Computed values

| Formula | Symmetry | Theory | Result |
|---|---|---|---|
| Y4PAsBiSb | #10 | GGA-PBEsol | volume of the conventional unit cell (8 atoms) 207.4 Å³ |
| NaLiIn2Se4 | #82 | r2SCAN meta-GGA | volume of the conventional unit cell 457.5 Å³; number of formula units Z 2; volume per atom 28.60 Å³ |
| Ta3NbSn8 | #89 | r2SCAN meta-GGA | volume of the conventional unit cell 268.0 Å³; number of formula units Z 1; volume per atom 22.34 Å³ |
| La3Ni2 | #69 | HSE06 hybrid DFT | volume of the conventional unit cell (Z = 4) 523.5 Å³; volume per atom 26.17 Å³ |
| AgNbO3 | R-3 | r2SCAN meta-GGA | volume of the conventional unit cell (hexagonal axes) 405.0 Å³; number of atoms in the cell 30 |
| InTaF6 | #148 | r2SCAN meta-GGA | volume of the conventional unit cell (hexagonal axes, 24 atoms) 390.2 Å³ |
| K2CdSiSe4 | #82 | r²SCAN+D3(BJ) | volume of the conventional unit cell 465.4 Å³; number of formula units Z 2 |
| chalcopyrite magnesium silicon arsenide | - | PBEsol+D3(BJ) | volume of the conventional unit cell (16 atoms) 362.8 Å³; volume per atom 22.68 Å³ |
| Nb2VAu2 | #139 | DFT-LDA | volume of the conventional unit cell (10 atoms) 160.9 Å³ |
| B1 yttrium(III) phosphide | - | r2SCAN meta-GGA | volume of the conventional unit cell (8 atoms) 183.4 Å³ |
| PtSO4 | I-4 | r2SCAN meta-GGA | volume of the conventional unit cell 146.5 Å³; number of atoms in the cell 12; volume per atom 12.21 Å³ |
| LaAu3Ga2 | #12 | r2SCAN meta-GGA | volume of the conventional unit cell (24 atoms) 497.5 Å³ |